Simulation summary

| formula | symmetry | system | functional | DMFT spectral gap in the paramagnetic state [eV] | DMFT mass renormalization | DMFT electronic specific heat coefficient per formula unit [mJ/(mol K²)] | largest long-time local moment (z component, paramagnetic DMFT) [μ_B] | maximum instantaneous local moment along a single axis (DMFT) [μ_B] |
|---|---|---|---|---|---|---|---|---|
| Ga₄Ni₃Co₇ | No. 146 | double counting: fixed, kelvin: 600 | PBEsol+DMFT at 600 K with a fixed double counting, paramagnetic | 0.0 | 2.0 | 100.0 | 0.5 | 1.50 |